## Lu4CO2Se2 (space group R-3m)
rev-vdW-DF2 results
volume of the conventional unit cell (hexagonal axes, 27 atoms): 466.3 Å³

## CsVTe2 (space group C2/c)
HSE12s results
volume of the conventional unit cell: 704.0 Å³
number of atoms in the cell: 16

## ordered In0.5Al0.25Ga0.25Se (space group P1)
r2SCAN results
volume of the conventional unit cell: 223.5 Å³
number of atoms in the cell: 8
volume per atom: 27.93 Å³

## monazite-type CrPbO4
revPBE results
remark: it relaxed far from the starting structure
volume of the conventional unit cell (Z = 4): 413.0 Å³
volume per atom: 17.21 Å³

## L12 Ir3Nb
vdW-DF-cx results
volume of the conventional unit cell: 58.92 Å³
number of atoms in the cell: 4
volume per atom: 14.73 Å³

## InBP2 (space group R3m)
PBEsol results
volume of the conventional unit cell (hexagonal axes, 12 atoms): 214.4 Å³

## Ge6SSeTe4 (space group P3m1)
r²SCAN+rVV10 results
volume of the conventional unit cell: 303.6 Å³
number of formula units Z: 1

## HgSnF8 (space group Cmmm)
r²SCAN+rVV10 results
volume of the conventional unit cell (20 atoms): 284.0 Å³

## K3Sc2V3O12 (space group Ia-3d)
r2SCAN results
volume of the conventional unit cell: 2202 Å³
number of formula units Z: 8

## Hg3TaOF5 (space group P1)
r²SCAN+D4 results
volume of the conventional unit cell: 179.5 Å³
number of formula units Z: 1
volume per atom: 17.95 Å³

## ScCu3 (space group Pm-3n)
r2SCAN results
volume of the conventional unit cell (8 atoms): 110.6 Å³

## TiZnNa2O4 (space group P1)
r2SCAN results
volume of the conventional unit cell (32 atoms): 442.2 Å³